Calculated properties

VLiHP3O10 (No. 13) was studied in r2SCAN+U, where its site moments (V) equals 1.55 μB.
Within r2SCAN+rVV10, InCe2Rb3Se6 (No. 12) is found to have a site moments (Ce) of 1.02 μB.
UBr3Cl (No. 12) was studied in r2SCAN+rVV10, where its site moments (U) equals 1.92 μB.
(NH4)2VOF4·H2O (No. 14) was studied in r2SCAN+U+rVV10, where its site moments (V) equals 0.73 μB.
Within r²SCAN, Ni3CoY2P4 (No. 115) is found to have a site moments (Co) of 1.25 μB.
Within r2SCAN+U+rVV10, C10H20MnO12 (P-1) is found to have a site moments (Mn) of 4.28 μB.
Nb6MnGa2 (P-62m) was studied in r²SCAN, where its site moments (Mn) equals 1.27 μB.
Ir12Co3Mn (No. 123) was studied in r²SCAN, where its site moments (Mn) equals 3.43 μB.
GaMnTeO6 (No. 15) was studied in r2SCAN+U, where its site moments (Mn) equals 3.47 μB.
Ce2Th3PuP6 (C2/m) was studied in r²SCAN, where its site moments (Ce) equals -0.90 μB and its site moments (Pu) equals 4.89 μB.
Within r²SCAN, Hf2FeAl3 (R-3m) is found to have a site moments (Hf) of -0.17 μB and a site moments (Fe) of 2.47 μB.
Within r²SCAN, GaPt9Mn2 (No. 123) is found to have a site moments (Mn) of 4.06 μB.
K2NiWO10P2 (No. 92) was studied in r2SCAN+U, where its site moments (Ni) equals 1.73 μB.
Within r2SCAN+U, MnCrTiP3O12 (No. 161) is found to have a site moments (Mn) of 4.33 μB and a site moments (Cr) of -2.38 μB.
Ru2TaZr (No. 225) was studied in r²SCAN, where its site moments (Ru) equals 0.22 μB.
MnRhIrO6 (P-31c) was studied in r2SCAN+U, where its site moments (Mn) equals 3.69 μB, its site moments (Rh) equals -0.47 μB, its site moments (Ir) equals -0.81 μB and its site moments (O) equals -0.23 μB.